Simulation summary

C4Cl3CoO4Sn in R3; HSE06+BSE; lowest bright exciton energy: 3.329 eV